{"formula": "CaAg3In2", "sg": "C2/m", "xc": "r2SCAN meta-GGA", "ρλ figure of merit along the worst transport axis [×10⁻¹⁶ Ω m²]": 29.3}
{"formula": "ZrOsSi", "sg": "Pnma, No. 62", "xc": "r2SCAN meta-GGA", "absorptance averaged over the solar spectrum in the opaque limit [%]": 50, "luminous transmittance T_lum for a 10 nm thin film [%]": 22, "hyperbolic bandwidth [eV]": 0.00, "average interband ε₂ between 800 and 2500 nm": 28}
{"formula": "Si4C3Ge", "sg": "I-42m", "case": "at 5 GPa", "xc": "r2SCAN meta-GGA", "V/N [A^3/atom]": 12.2}
{"formula": "Al2GeSb2", "sg": "P4/nmm", "xc": "r2SCAN+rVV10", "total magnetic moment per atom [μB/atom]": 0.00}
{"formula": "CrCoRu₂", "sg": "P4/mmm, No. 123", "xc": "r2SCAN with spin–orbit coupling", "Co orbital moment for magnetization along the c axis [μB]": 0.062, "chromium orbital moment m_orb for S ∥ a [μB]": -0.004, "cobalt orbital moment m_orb for S ∥ a [μB]": 0.068}
{"formula": "HoIrSi₂", "sg": "Cmcm, No. 63", "case": "(101) facet", "xc": "r2SCAN meta-GGA", "surface energy per unit area [J m-2]": 1.52}
{"formula": "Hf₄AuC₂N", "sg": "R3̄m, No. 166", "xc": "r2SCAN meta-GGA", "σ_abs/V for a small spherical nanoparticle in water at λ = 400–700 nm [μm²/μm³]": 21, "σ_abs/V for a small spherical nanoparticle in water at λ = 700–1350 nm [μm²/μm³]": 6.2}
{"formula": "MgSnF₆", "sg": "R3̄, No. 148", "xc": "r2SCAN meta-GGA", "E_form [eV atom⁻¹]": -3.18}
{"formula": "SrLaAgSe₂S", "sg": "Cmcm, No. 63", "case": "sulfur-site vacancy (VS), under the most favorable growth conditions for the defect", "xc": "r2SCAN+rVV10 with HSE06 band edges", "remark": "further charges may be stable", "E_f(q = +2, EF = E_VBM) [eV]": 1.34, "E_f(q = +1, EF = E_VBM) [eV]": 2.13, "E_f(q = 0, EF = E_VBM) [eV]": 2.91}
{"formula": "Hf/BeTe(001)", "xc": "r2SCAN meta-GGA", "interfacial energy σ [J m-2]": 0.303}
{"formula": "BaY₂Si₂O₇F₂", "sg": "P1̄, No. 2", "case": "silicon-site vacancy (VSi), Wyckoff position 2i (0.27, 0.93, 0.22), at the chemical potential limit that most favours the defect", "xc": "r2SCAN with HSE06 band edges", "remark": "further charges may be stable", "E_f(q = +2, EF = E_VBM) [eV]": 2.64, "E_f(q = +1, EF = E_VBM) [eV]": 3.29, "E_f(q = 0, EF = E_VBM) [eV]": 5.03, "E_f(q = -1, EF = E_VBM) [eV]": 7.83, "E_f(q = -2, EF = E_VBM) [eV]": 10.45, "E_f(q = -3, EF = E_VBM) [eV]": 14.00}
{"formula": "U₂O₂Cl₅", "sg": "Cmmm, No. 65", "xc": "r2SCAN+U", "distance to the convex hull [meV per atom]": 28, "calculated density [g/cm3]": 4.70}
{"formula": "BiCu₂O₂(PO₄)", "sg": "Pnma, No. 62", "xc": "r2SCAN+U", "distance to the convex hull [meV per atom]": 12, "calculated density [g/cm3]": 6.44, "formation energy per atom including spin-orbit coupling [eV atom⁻¹]": -1.579}
{"formula": "AgInGeS4", "sg": "I-4", "case": "at 300 K", "xc": "r2SCAN+rVV10", "median phonon MFP for thermal transport [nm]": 40, "v_median of heat-carrying phonons [km s⁻¹]": 1.7, "median lifetime of the phonons responsible for heat conduction [ps]": 21}
{"formula": "Sr4Fe6O13", "sg": "Iba2", "xc": "r2SCAN+U", "shear modulus of elasticity [GPa]": 57.9, "Young's modulus [GPa]": 151, "Poisson ratio (ν)": 0.30, "calculated density [g/cm3]": 5.09, "incompressibility K [GPa]": 123, "universal anisotropy": 0.73}
{"formula": "CaCeGeO₅", "sg": "C2/c, No. 15", "xc": "r2SCAN meta-GGA", "dNN(Ge–O) [Å]": 1.76, "dNN(Ce–O) [Å]": 2.14, "dNN(Ca–O) [Å]": 2.29}